| compound | space group | method | result |
|---|---|---|---|
| monoclinic Na$_{2}$SrMg(PO$_{4}$)$_{2}$ | #15 | r2SCAN meta-GGA | electric field gradient (EFG) V$_{zz}$ at phosphorus nuclei -1.92 ×10²¹ V/m²; EFG asymmetry parameter η at the P site 0.42 |
| orthorhombic In$_{3}$Se | #65 | r2SCAN+rVV10 | electric field gradient (EFG) V$_{zz}$ at selenium nuclei -11.3 ×10²¹ V/m²; EFG asymmetry parameter η at the Se site 0.66 |